First-principles data

Calculations on intermetallic MnIn (P4/mmm) with DFT-PBEsol yield a unit cell volume of 32.53 Å³ and a number of atoms in the cell of 2.

With DFT-PBEsol, we obtain for Cd$_{4}$MgS$_{5}$ (cadmium magnesium sulfide) (I-4m2) a unit cell volume of 485.0 Å³ and a number of atoms in the cell of 20.

With DFT-PBE, we obtain for PbCd$_{5}$Se$_{6}$ (lead cadmium selenide) (P3m1) a unit cell volume of 377.0 Å³, a number of atoms in the cell of 12 and a volume per atom of 31.42 Å³.

With DFT-PBEsol, we obtain for Hg$_{2}$SnS$_{3}$ (mercury tin sulfide) (P-3m1) a unit cell volume (6 atoms) of 126.9 Å³.

Calculations on intermetallic RhPt$_{2}$Al$_{3}$ (P4/mmm) with vdW-DF3-opt1 yield a unit cell volume of 84.96 Å³ and a number of formula units Z of 1.

With DFT (LDA), we obtain for CdPb$_{2}$I$_{6}$ (cadmium lead iodide) (C2/m) a unit cell volume (Z = 2) of 681.2 Å³ and a volume per atom of 37.84 Å³.

Calculations on Ca2CoScO6 (P21/c) with r2SCAN+U yield a unit cell volume of 222.8 Å³ and a number of atoms in the cell of 20.

Calculations on GeSi$_{7}$ (P-43m) with GFN1-xTB (tight binding) yield a unit cell volume (8 atoms) of 178.3 Å³.

Calculations on intermetallic TiNbAl$_{6}$ (P4/mmm) with DFT-r2SCAN yield a unit cell volume (Z = 1) of 125.7 Å³.

Calculations on LiW$_{3}$S$_{6}$ (lithium tungsten sulfide) (P-3m1) with PBE+D3(BJ) yield a unit cell volume of 161.3 Å³, a number of formula units Z of 1 and a volume per atom of 16.13 Å³.

Calculations on LiAlC (lithium aluminum carbide) (F-43m) with SCAN yield a unit cell volume (Z = 4) of 117.7 Å³.

With DFT-HSE06, we obtain for SnGeO4 (I41md) a unit cell volume of 255.8 Å³ and a number of formula units Z of 4.

With MS0, we obtain for AgSc2AsSe2 (I-4m2) a unit cell volume of 337.2 Å³ and a number of atoms in the cell of 12.

With PET-OMat-S (machine-learned potential), we obtain for In3GaSb4 (Amm2) a unit cell volume of 559.0 Å³ and a number of formula units Z of 2.

Calculations on intermetallic Ta$_{2}$WCo$_{9}$ (R3m) with r2SCAN+rVV10 yield a unit cell volume (hexagonal axes) of 411.8 Å³, a number of atoms in the cell of 36 and a volume per atom of 11.44 Å³.

With DFT-r2SCAN, we obtain for NbSbO5 (C2/c) a unit cell volume of 342.4 Å³, a number of formula units Z of 4 and a volume per atom of 12.23 Å³.